Computed values

Within G0W0@r²SCAN, magnesium cyanamide (MgCN$_{2}$) (R$\bar{3}$m) (gap: G0W0) is found to have a calculated least direct gap by G0W0, before the exciton of 7.17 eV.